DFT results

Ag2CdI4 (I-42m) was studied in HSE06, where its volume of the unit cell (14 atoms) equals 560.3 Å³.
Within HSE06, HgInF5 (Cmcm) is found to have a volume of the unit cell (28 atoms) of 414.0 Å³.
Within rev-vdW-DF2, GeSc4Te7 (P-3m1) is found to have a volume of the unit cell of 350.0 Å³, a number of formula units Z of 1 and a volume per atom of 29.17 Å³.
Within LDA, Rb2Na4Ag2SO3 (Pm) is found to have a volume of the unit cell (Z = 1) of 238.1 Å³.
Within PBE+U, Eu5Al5Sn (P-6m2) is found to have a volume of the unit cell of 304.9 Å³ and a number of atoms in the cell of 11.
PtTe (R-3m) was studied in optB88-vdW, where its volume of the unit cell (hexagonal axes, Z = 6) equals 286.2 Å³.
YPt3Ga4 (P4/mmm) was studied in HSE06, where its volume of the unit cell equals 145.8 Å³ and its number of atoms in the cell equals 8.
Heusler TiRu2Al (Fm-3m) was studied in GGA-PBE, where its volume of the unit cell equals 226.1 Å³ and its number of formula units Z equals 4.
Within HSE06+D3, PbCuAsO4 (P2/c) is found to have a volume of the unit cell of 223.3 Å³ and a number of formula units Z of 2.
Within HISS, AlMo5 (Cmmm) is found to have a volume of the unit cell (12 atoms) of 182.4 Å³.
Within r²SCAN+rVV10, Ga2TeSe (P-6m2) is found to have a volume of the unit cell of 219.8 Å³ and a number of atoms in the cell of 8.
Within SOGGA, Al5P3NSb (R3m) is found to have a volume of the unit cell (hexagonal axes) of 587.4 Å³ and a number of formula units Z of 3.
Within GGA-PBE, In (Fm-3m) is found to have a volume of the unit cell of 108.3 Å³ and a number of atoms in the cell of 4.
Within SevenNet-0 (machine-learned potential), PbTi2SiO8 (P3m1) is found to have a volume of the unit cell (Z = 1) of 301.4 Å³.
TiPtSi (Pnma) was studied in MACE-MPA-0 (machine-learned potential), where its volume of the unit cell (12 atoms) equals 180.5 Å³.
NbCrCo (Amm2) was studied in r²SCAN, where its volume of the unit cell (Z = 8) equals 320.4 Å³.
CaAl2TaS6 (P2/m) was studied in r²SCAN+rVV10, where its volume of the unit cell equals 417.6 Å³, its number of formula units Z equals 2 and its volume per atom equals 20.88 Å³.
Si4C3Ge (I-42m) was studied in r²SCAN, where its volume of the unit cell equals 200.7 Å³ and its number of formula units Z equals 2.
Ag2B (P63/mmc) was studied in r²SCAN-L, where its volume of the unit cell (6 atoms) equals 87.22 Å³.
CaInSi (P3m1) was studied in r²SCAN, where its volume of the unit cell equals 75.27 Å³ and its number of formula units Z equals 1.
ordered ZnTe0.125Se0.875 (F-43m) was studied in r²SCAN, where its volume of the unit cell (64 atoms) equals 1501 Å³ and its volume per atom equals 23.45 Å³.
Within GGA-PBEsol, Ba2OPo (P4/nmm) is found to have a volume of the unit cell of 255.8 Å³ and a number of atoms in the cell of 8.
Within r²SCAN, CaRh2In3 (Cmcm) is found to have a volume of the unit cell of 506.9 Å³, a number of atoms in the cell of 24 and a volume per atom of 21.12 Å³.
Within PET-OMat-S (machine-learned potential), Cd2Zn5STe6 (R3m) is found to have a volume of the unit cell (hexagonal axes, 42 atoms) of 1261 Å³.